Calculated properties

Within r²SCAN+U, VMnK2Cl6 (P21/c, #14) is found to have a distance to the convex hull of 14 meV atom⁻¹ and a mass per unit volume of 2.70 g/cc.
SrCa2(PO4)2 (R-3m) was studied in DFT (r2SCAN), where its distance to the convex hull equals 21 meV atom⁻¹, its atomization energy per atom equals 5.85 eV per atom and its mass per unit volume equals 3.88 g/cc.
Within DFT (r2SCAN), Ca3Cd4ZnO8 (C2/m) is found to have a distance to the convex hull of 46 meV atom⁻¹, an atomization energy per atom of 4.18 eV per atom and a mass per unit volume of 6.14 g/cc.
CaAs3F15 (P212121, #19) was studied in DFT (r2SCAN), where its distance to the convex hull equals 0.0 meV atom⁻¹, its atomization energy per atom equals 3.88 eV per atom and its mass per unit volume equals 3.21 g/cc.
AuGaS2 (Pc) was studied in DFT (r2SCAN), where its distance to the convex hull equals 80 meV atom⁻¹, its atomization energy per atom equals 3.51 eV per atom, its mass per unit volume equals 6.19 g/cc and its SOC-corrected formation energy equals -0.459 eV per atom.
LiK2RbI4 (Cmcm, #63) was studied in r²SCAN+rVV10, where its distance to the convex hull equals 22 meV atom⁻¹, its atomization energy per atom equals 2.86 eV per atom, its mass per unit volume equals 3.38 g/cc and its SOC-corrected formation energy equals -1.585 eV per atom.
In the lab, Sr2EuSbO6 (tetragonal) shows a density of 6.3 g/cm³. Sr2EuSbO6 (P21/c) was studied in DFT (r2SCAN), where its distance to the convex hull equals 0.0 meV atom⁻¹, its atomization energy per atom equals 5.27 eV per atom, its mass per unit volume equals 6.27 g/cc and its SOC-corrected formation energy equals -2.739 eV per atom.
CuDy2TlS4 (Cmcm, #63) was studied in DFT (r2SCAN) (remark: 4f levels left out), where its distance to the convex hull equals 0.0 meV atom⁻¹, its mass per unit volume equals 6.54 g/cc and its SOC-corrected formation energy equals -1.672 eV per atom.
YPm2Li3Te6 (C2/m, #12) was studied in r²SCAN+rVV10 (remark: 4f levels left out), where its distance to the convex hull equals 0.0 meV atom⁻¹, its mass per unit volume equals 5.50 g/cc and its SOC-corrected formation energy equals -1.517 eV per atom.
Ca4TiN4 (P-1) was studied in DFT (r2SCAN), where its distance to the convex hull equals 0.0 meV atom⁻¹, its atomization energy per atom equals 4.93 eV per atom and its mass per unit volume equals 3.11 g/cc.
Within DFT (r2SCAN), PuCaSr2O6 (P21/c, #14) is found to have a distance to the convex hull of 0.0 meV atom⁻¹, an atomization energy per atom of 5.72 eV per atom, a mass per unit volume of 6.15 g/cc and a SOC-corrected formation energy of -3.172 eV per atom.
Within r²SCAN+U, CoAc2LiO6 (I4/mmm, #139) is found to have a distance to the convex hull of 0.0 meV atom⁻¹, a mass per unit volume of 8.69 g/cc and a SOC-corrected formation energy of -2.587 eV per atom.